* lead diiodide (PbI2) (P-62m): r2SCAN meta-GGA electronic permittivity 8.43; vs lab value: PbI2 (P-3m1): electronic permittivity = 6.1 (in the basal plane, infrared reflectivity)